BaCu2MnCl8 [C2/m] by r2SCAN+U+rVV10 → conduction-band density-of-states effective mass 1.3 m_e, 300 K effective density of conduction-band states NC 3.6e+19 per cm³, splitting between the lowest CB and the next like-spin CB 0.22 eV, E_CBM(opposite spin) − E_CBM 3.78 eV, hole effective mass mh* 1.5 m_e, valence-band density-of-states effective mass 2.4 m_e
Sr2(PO4)I [P21/c] by DFT-r2SCAN → conduction-band density-of-states effective mass 0.42 m_e, 300 K effective density of conduction-band states NC 6.8e+18 per cm³, energy separation to the next conduction band 0.80 eV, hole effective mass mh* 1.7 m_e, valence-band density-of-states effective mass 4.0 m_e, VB effective density of states at 300 K 2e+20 per cm³
CsZn2InCl8 [R-3] by r2SCAN+rVV10 → conduction-band density-of-states effective mass 0.73 m_e, 300 K effective density of conduction-band states NC 1.6e+19 per cm³, energy separation to the next conduction band 2.12 eV, hole effective mass mh* 6.9 m_e, valence-band density-of-states effective mass 12 m_e, VB effective density of states at 300 K 1.1e+21 per cm³
Ba9Sc2Si6O24 [R-3] by DFT-r2SCAN → conduction-band density-of-states effective mass 2.1 m_e, 300 K effective density of conduction-band states NC 7.6e+19 per cm³, energy separation to the next conduction band 0.02 eV, hole effective mass mh* 9.2 m_e, valence-band density-of-states effective mass 13 m_e, VB effective density of states at 300 K 1.2e+21 per cm³
Ca2Bi [I4/mmm] by r2SCAN+rVV10 → conduction-band density-of-states effective mass 1.3 m_e, 300 K effective density of conduction-band states NC 3.8e+19 per cm³, energy separation to the next conduction band 0.30 eV, hole effective mass mh* 1.4 m_e, valence-band density-of-states effective mass 3.0 m_e, VB effective density of states at 300 K 1.3e+20 per cm³
Ca2Ta2O7 [Fd-3m] by DFT-r2SCAN → conduction-band density-of-states effective mass 1.3 m_e, 300 K effective density of conduction-band states NC 3.5e+19 per cm³, energy separation to the next conduction band 0.00 eV, hole effective mass mh* 2.8 m_e, valence-band density-of-states effective mass 5.2 m_e, VB effective density of states at 300 K 3e+20 per cm³
Fr2CeAg2Te4 [C2/m] by r2SCAN+rVV10 → conduction-band density-of-states effective mass 24 m_e, 300 K effective density of conduction-band states NC 2.9e+21 per cm³, energy separation to the next conduction band 0.01 eV, hole effective mass mh* 1.1 m_e, valence-band density-of-states effective mass 2.9 m_e, VB effective density of states at 300 K 1.3e+20 per cm³
inverse spinel copper(II) gallate [Imma] by DFT-r2SCAN → conduction-band density-of-states effective mass 22 m_e, 300 K effective density of conduction-band states NC 2.6e+21 per cm³, splitting between the lowest CB and the next like-spin CB 0.01 eV, hole effective mass mh* 4.0 m_e, valence-band density-of-states effective mass 4.0 m_e, VB effective density of states at 300 K 2e+20 per cm³